Computed values

monoclinic Bi2Te2Se [P2_1/m, #11], hole carriers by HSE06 + spin-orbit coupling -> maximum power factor per unit relaxation time (PF/τ) at 300 K 17 ×10¹⁰ W/(m K² s), maximum power factor per unit relaxation time (PF/τ) at 600 K 26 ×10¹⁰ W/(m K² s), maximum power factor per unit relaxation time (PF/τ) at 900 K 28 ×10¹⁰ W/(m K² s)
monoclinic Bi2Sn3Te6 [C2/m, #12] by r²SCAN+rVV10 -> calculated density 6.86 g cm⁻³, energy relative to competing phases 32 meV atom⁻¹, energy of cohesion 3.02 eV atom⁻¹
hexagonal Nd4FeOS6 [P6_3mc, #186] by r2SCAN meta-GGA (remark: without LO-TO splitting) -> highest Γ-point phonon frequency 417 cm-1
tetragonal DyCu4Al8 [I4/mmm, #139] by r2SCAN meta-GGA -> free-carrier plasma energy without interband screening 4.49 eV, lowest unscreened intraband plasma energy over electric-field directions 4.42 eV, lowest bulk plasmon energy 16.34 eV, plasmonic FOM (−Re ε/Im ε) at 633 nm 0.09, solar absorptance α_s (opaque) 33 %, VLT (10 nm film) 13 %
monoclinic MnV3(PO4)4 [Pm, #6] by HSE06 hybrid DFT -> largest unsigned sphere-projected magnetic moment among manganese sites 4.03 Bohr magnetons, largest unsigned sphere-projected magnetic moment among vanadium sites 1.54 Bohr magnetons
LiC12 [P6/mmm] by r²SCAN+rVV10 -> zz component of the Li electric-field-gradient tensor in its principal axis system 0.09 ×10²¹ V/m², asymmetry parameter of the electric field gradient at Li 0.00, magnitude of e²qQ/h at the Li site 0.085 MHz, highest ν_NQR(Li) 0.043 MHz, zz component of the C electric-field-gradient tensor in its principal axis system 1.75 ×10²¹ V/m², asymmetry parameter of the electric field gradient at C 0.00
cubic BaLaRh4 [F-43m, #216] by r2SCAN meta-GGA -> volume per atom 19.3 Å3/atom
TaPt12Sn3 [P4/mmm] by r2SCAN meta-GGA -> nearest-neighbour spacing d(Pt–Pt) 2.76 Å, shortest Ta–Pt bond length 2.76 Å, shortest Pt–Sn bond length 2.80 Å
η2-CuAl [C2/m, #12], dilute Mg impurity by r2SCAN meta-GGA (remark: it replaces Al; with a chemical potential of -0.26 eV for the replaced atom) -> E_sol relative to the pure solute element -0.07 eV
monoclinic C5H6BiCl4N [Cc, #9] by r²SCAN+rVV10 -> shortest N–H bond length 1.02 Å, shortest H–C bond length 1.08 Å, shortest H–Cl bond length 2.44 Å, shortest Bi–Cl bond length 2.54 Å
monoclinic LiGaBr4 [P2_1/c, #14] by r²SCAN+rVV10 -> 11 component of the elastic stiffness tensor in Voigt notation 35.8 GPa, 12 component of the elastic stiffness tensor in Voigt notation 7.4 GPa, 13 component of the elastic stiffness tensor in Voigt notation 8.9 GPa, 22 component of the elastic stiffness tensor in Voigt notation 19.9 GPa, 23 component of the elastic stiffness tensor in Voigt notation 7.8 GPa, 33 component of the elastic stiffness tensor in Voigt notation 26.3 GPa
tetragonal MgCd4S5 [I-4, #82] by r²SCAN+rVV10 -> n(Cd 4d) per atom summed over filled states 10, band center ε_4d − E_VBM of occupied Cd states -7.39 eV, n(S 3p) per atom summed over filled states 5.3, band center ε_3p − E_VBM of occupied S states -1.87 eV
tetragonal CaFeNiSi2 [I-4m2, #119] by PBEsol+DMFT -> max. long-lived d moment (PM state) 0.308 Bohr magnetons, max. d-shell μ_inst 1.717 Bohr magnetons, ratio of the quasiparticle effective mass to the band mass 1.300
ScFeGa3 [Pm-3m] by r2SCAN meta-GGA -> largest magnetic moment from the spin density integrated over an atomic sphere 2.27 Bohr magnetons
orthorhombic Cr2RuRh [Pmmn, #59] by r2SCAN meta-GGA -> zz component of the Cr electric-field-gradient tensor in its principal axis system 1.92 ×10²¹ V/m², asymmetry parameter of the electric field gradient at Cr 0.60, magnitude of e²qQ/h at the Cr site 6.97 MHz, highest ν_NQR(Cr) 3.69 MHz, zz component of the Ru electric-field-gradient tensor in its principal axis system -2.20 ×10²¹ V/m², asymmetry parameter of the electric field gradient at Ru 0.76
hexagonal TaWGe [P-62m, #189] by r2SCAN meta-GGA -> real part of the dielectric function at 633 nm 17, imaginary part of the dielectric function at 633 nm 29
Ta4FeCo [I422] by r2SCAN meta-GGA -> lowest ω_opt(Γ) (< 0 if imaginary) 86.85 cm-1
monoclinic KPbF2Br [C2/c, #15] by r²SCAN+rVV10 -> calculated largest gap near E_F 4.621 eV, calculated energy separation between the highest filled and lowest empty states 4.621 eV
Hf4N3 [I4/mmm] by r2SCAN meta-GGA -> 11 component of the elastic stiffness tensor in Voigt notation 341 GPa, 12 component of the elastic stiffness tensor in Voigt notation 240 GPa, 13 component of the elastic stiffness tensor in Voigt notation 142 GPa, 33 component of the elastic stiffness tensor in Voigt notation 408 GPa, 44 component of the elastic stiffness tensor in Voigt notation 140 GPa, 66 component of the elastic stiffness tensor in Voigt notation 84.4 GPa
single-layer α-In2Se3 (octahedral indium down) supported on titanium(10-11) by r²SCAN+rVV10 with HSE06 band edges (remark: the sheet didn't stay whole; this method failed a lab check: a barrier's change between two contacts, against spectra) -> electron barrier height 0.104 eV, hole barrier height 1.43 eV
triclinic C3H14FGe2InN2O7 [P-1, #2] by r²SCAN+rVV10 -> compression modulus 28 GPa
orthorhombic Ti7As2S2 [Imm2, #44] by r2SCAN meta-GGA -> modulus of rigidity 78.4 GPa, modulus of elasticity 200 GPa, Poisson ratio (ν) 0.28, calculated density 5.41 g cm⁻³, bulk modulus under hydrostatic loading 150 GPa
rock-salt YAs by r²SCAN+rVV10 -> calculated density 5.56 g cm⁻³, energy of cohesion 5.53 eV atom⁻¹, electronic DOS g(E_F) 0.08 per eV per atom; vs expt.: density = 5.59 g/cm³ (298 K), cohesive energy = 1043 kJ/mol (heats of formation)
rhombohedral SrPbF6 [R-3m, #166] by DFT (PBEsol) -> lowest ω_opt(Γ) (< 0 if imaginary) -62.56 cm-1